Computed values

Calculations on RaNiSi [P4/nmm, no. 129] with DFT (r2SCAN) yield a cell volume V (Z = 2) of 171.9 Å³.
Calculations on CaNi2Si [P63/mmc] with DFT (PBE) yield a unit cell volume (8 atoms) of 136.7 Å³ and a volume per atom of 17.09 Å³.
With PET-OMat-S+D3(BJ) (machine-learned potential), we obtain for YSc2GaN4 [I-4m2] a unit cell volume (Z = 2) of 189.1 Å³.
With DFT (r2SCAN), we obtain for InI [Fm-3m, no. 225] a volume of the conventional unit cell of 339.3 Å³ and a number of atoms in the cell of 8.
With vdW-DF3-opt2, we obtain for SnSi4O9 [C2, no. 5] a volume of the unit cell (Z = 2) of 313.8 Å³.
With PET-MAD-S 1.6 (machine-learned potential), we obtain for ordered InAl0.5Ga0.5Te3 [P1, no. 1] a unit cell volume (10 atoms) of 344.7 Å³.
With PET-OMAD-S (machine-learned potential), we obtain for Mo6AlGe [Pm-3, no. 200] a unit cell volume of 118.5 Å³ and a number of formula units Z of 1.
With DFT (LDA), we obtain for ordered Hg0.5Mg0.5S [P3m1, no. 156] a cell volume V of 93.14 Å³ and a number of atoms in the cell of 4.
Calculations on InAsO3 [Pnma, no. 62] with HSE06+D3 yield a unit cell volume (Z = 4) of 243.0 Å³.
Calculations on PbZrO4 [I41/a, no. 88] with HSEsol yield a unit cell volume of 281.0 Å³ and a number of atoms in the cell of 24.
With rev-vdW-DF2, we obtain for Pb2SnI6 [P3m1, no. 156] a volume of the conventional unit cell (9 atoms) of 377.1 Å³.
Calculations on TaWSi4 [Cmmm, no. 65] with DFT (PBEsol) yield a unit cell volume of 166.9 Å³ and a number of formula units Z of 2.
With DFT (LDA), we obtain for PdTe3Se2 [P-3m1, no. 164] a unit cell volume of 144.8 Å³ and a number of formula units Z of 1.
Calculations on PtGeS [P21/m] with DFT (r2SCAN) yield a unit cell volume of 115.3 Å³ and a number of atoms in the cell of 6.
With hybrid DFT (HSE06), we obtain for V5InB2 [Immm, no. 71] a conventional cell volume of 202.4 Å³, a number of atoms in the cell of 16 and a volume per atom of 12.65 Å³.
With DFT (PBEsol), we obtain for HfTi2VO8 [Cm, no. 8] a volume of the unit cell of 296.1 Å³ and a number of formula units Z of 2.